Computed values

MnCo$_3$O$_8$ (P6$_3$mc, no. 186)
functional: r2SCAN+U
largest spin moment within a sphere: 2.63 μB
mean spin splitting in the top 1 eV of filled states: 0.012 eV
mean spin splitting in the bottom 1 eV of empty states: 0.011 eV
best other order less best altermagnet: 2.1 meV per magnetic atom

Al$_2$Rh$_2$CoFeHf$_2$ (P$\bar{4}$m2, no. 115)
functional: r²SCAN
largest spin moment within a sphere: 1.34 μB

OsLiF$_6$ (R$\bar{3}$, no. 148)
functional: r²SCAN
largest spin moment within a sphere: 1.41 μB

Ga$_3$InTi$_5$ (P6$_3$/mcm, no. 193)
functional: r²SCAN
largest spin moment within a sphere: 0.32 μB

AlTi$_4$Hf (Cmmm, no. 65)
functional: r²SCAN
largest spin moment within a sphere: 0.39 μB

Mn$_9$Nb$_2$Ta (R$\bar{3}$m, no. 166)
functional: r²SCAN
largest spin moment within a sphere: 3.07 μB

Pt$_9$FeTi$_2$ (P4/mmm, no. 123)
functional: r²SCAN
largest spin moment within a sphere: 3.64 μB